Simulation summary

Rb2Se5 (P212121) by r²SCAN+rVV10 -> total magnetic moment 0.00 μB/formula unit
Na4LiB3O6 (Im-3m) by DFT (PBE) -> total magnetic moment 0.00 μB/formula unit